{"formula": "cubic Li3Zn", "sg": "Fm-3m", "xc": "PET-OMAD-S (machine-learned potential)", "unit cell volume (16 atoms) [Å³]": 253.6}
{"formula": "hexagonal SbVC2", "sg": "P63mc", "xc": "LDA", "unit cell volume [Å³]": 107.7, "number of formula units Z": 2}
{"formula": "Mg2LaZnP3", "sg": "P63/mmc", "xc": "HSE06", "unit cell volume [Å³]": 317.3, "number of atoms in the cell": 14, "volume per atom [Å³]": 22.66}
{"formula": "cubic K2S", "sg": "Fm-3m", "xc": "r2SCAN+rVV10", "unit cell volume (Z = 4) [Å³]": 398.4}
{"formula": "Ba2Ca(BO3)2", "sg": "C2/m", "xc": "r2SCAN", "unit cell volume (22 atoms) [Å³]": 304.5}
{"formula": "tetragonal PuMnH8", "sg": "P4/nnc", "xc": "r2SCAN", "unit cell volume [Å³]": 141.4, "number of formula units Z": 2}
{"formula": "rhombohedral MgZnO2", "sg": "R-3m", "xc": "rigid-ion Morse (force field)", "unit cell volume (hexagonal axes) [Å³]": 222.9, "number of formula units Z": 6}
{"formula": "orthorhombic SnGe2", "sg": "Imm2", "xc": "PBE+D3", "unit cell volume (12 atoms) [Å³]": 334.7, "volume per atom [Å³]": 27.90}